First-principles data

cubic Ba$_{2}$GaO$_{6}$W [#225] by DFT-PBEsol → DOS within ~0.2 eV of E$_{F}$ 0.619 states/eV per atom, isotropic shear modulus μ (Hill approximation) 86.46 GPa, Young's modulus (Voigt–Reuss–Hill average) 222.4 GPa, C$_{11}$ 265.4 GPa, C$_{12}$ 127.3 GPa, C$_{44}$ 100.5 GPa
orthorhombic Ag$_{3}$S$_{4}$Ta [#31] by DFT (r2SCAN) → upper limit of the phonon spectrum 431 cm-1, highest zone-centre LO frequency 431 cm-1, mean vibrational frequency 168 cm-1, equivalent Debye temperature for the first phonon frequency moment 322 K, width of the largest phonon bandgap 135 cm-1, vibrational zero-point energy 31.2 meV per atom
monoclinic AuBr$_{6}$Cs$_{2}$Cu$_{2}$ [#12] by r2SCAN+rVV10 → volume per atom 31.2 Å3/atom
monoclinic Al$_{2}$CsRbS$_{4}$ [#5], -3% uniaxial strain along [010], other dimensions held by DFT-PBEsol → lowest zone-center optical phonon frequency (negative if imaginary) 35.79 cm-1, one-third of the trace of the high-frequency dielectric tensor 3.677, zero-frequency electronic refractive index (directional average) 1.918
TcSi [P213] by DFT (r2SCAN) → average atomic basin volume of technetium from Bader analysis 15.1 Å^3, average atomic basin volume of silicon from Bader analysis 11.6 Å^3
rhombohedral Hg$_{3}$MgS$_{2}$Te$_{2}$ [#160] by optB88-vdW → volume per atom 31.0 Å3/atom
monoclinic AgAu$_{6}$Ba$_{2}$ [#5] by DFT (r2SCAN) → E$_{f}$ -0.57 eV atom⁻¹
SiS2 [P42/nmc] by HSE06+D3 → calculated electronic band gap 2.62 eV
amorphous ZrO2 on SiGe by dielectric-dependent PBE0 (remark: a learned potential made the glass; this method failed its lab check) → calculated E$_{g}$ of the dielectric 5.448 eV
hexagonal Ge$_{3}$Hf$_{3}$Zr$_{2}$ [#193] by DFT (r2SCAN) → NN Hf–Ge separation 2.73 angstrom, nearest-neighbour spacing d(Zr–Zr) 2.78 angstrom
monoclinic BLiO$_{3}$Sr [#14] by DFT (r2SCAN) → Li-site V$_{zz}$ 0.08 ×10²¹ V/m², EFG asymmetry parameter η at the Li site 0.17, magnitude of the Li quadrupole coupling constant 0.078 MHz, maximum lithium nuclear quadrupole resonance (NQR) frequency 0.039 MHz, Sr-site V$_{zz}$ 5.63 ×10²¹ V/m², EFG asymmetry parameter η at the Sr site 0.08
monoclinic O$_{8}$SnSrV$_{2}$ [#15], n-type carriers by HSE06 + spin-orbit coupling → peak relaxation-time-normalized power factor at 300 K 15 ×10¹⁰ W/(m K² s), peak relaxation-time-normalized power factor at 600 K 25 ×10¹⁰ W/(m K² s), peak relaxation-time-normalized power factor at 900 K 27 ×10¹⁰ W/(m K² s)